DFT results

PBEsol+DMFT at 600 K with a fixed double counting, paramagnetic gives MnTi6Sb (Pm-3) (double counting: fixed, bands: pbesol, kelvin: 600) a paramagnet's gap by DMFT of 0.0 eV, a mass enhancement by DMFT of 1.64, an electronic heat capacity coefficient γ by DMFT, per formula unit of 59.7 mJ/(mol K²), a paramagnet's largest lasting local moment along one axis by DMFT of 1.64 μB and a largest instantaneous local moment along one axis by DMFT of 2.59 μB.
PBEsol+DMFT at 600 K with U = 7.2 eV and a fixed double counting, paramagnetic predicts that InPd6NiTe (C2/m) (u: 7.2, double counting: fixed, bands: pbesol, kelvin: 600) has a paramagnet's gap by DMFT of 0.0 eV, a paramagnet's largest lasting local moment along one axis by DMFT of 0.82 μB and a largest instantaneous local moment along one axis by DMFT of 1.07 μB.
r2SCAN+DMFT at 600 K, paramagnetic gives InRu2O6 (P42/mnm) (double counting: following, bands: r2scan, kelvin: 600) a paramagnet's gap by DMFT of 0.0 eV, a lasting local moment by DMFT of 0.89 μB and an instantaneous local moment by DMFT of 1.83 μB.
PBEsol+DMFT at 600 K with a fixed double counting, paramagnetic gives Pd5CoSi3 (Amm2) (double counting: fixed, bands: pbesol, kelvin: 600) a paramagnet's gap by DMFT of 0.0 eV, a mass enhancement by DMFT of 1.36, an electronic heat capacity coefficient γ by DMFT, per formula unit of 14.3 mJ/(mol K²), a paramagnet's largest lasting local moment along one axis by DMFT of 0.41 μB and a largest instantaneous local moment along one axis by DMFT of 1.41 μB.
r2SCAN+DMFT at 600 K with a fixed double counting, paramagnetic predicts that MnMoC (P4/mmm) has a paramagnet's gap by DMFT of 0.0 eV, an instantaneous local moment by DMFT of 2.86 μB and a lasting local moment by DMFT of 2.24 μB.
r2SCAN+DMFT at 600 K with a fixed double counting, paramagnetic predicts that ZrTa2C2 (C2/c) has a paramagnet's gap by DMFT of 0.0 eV, a mass enhancement by DMFT of 1.04, an electronic heat capacity coefficient γ by DMFT, per formula unit of 4.8 mJ/(mol K²) and an instantaneous local moment by DMFT of 1.634 μB.
PBEsol+DMFT at 600 K, paramagnetic predicts that Cr2IrO6 (P42/mnm) (double counting: following, bands: pbesol, kelvin: 600) has a paramagnet's gap by DMFT of 0.0 eV, a lasting local moment by DMFT of 2.67 μB and an instantaneous local moment by DMFT of 2.92 μB.
r2SCAN+DMFT at 600 K, paramagnetic gives barite-type barium manganate(VI) (double counting: following, kelvin: 600) a paramagnet's gap by DMFT of 0.0 eV, a paramagnet's largest lasting local moment along one axis by DMFT of 0.87 μB and a largest instantaneous local moment along one axis by DMFT of 1.88 μB.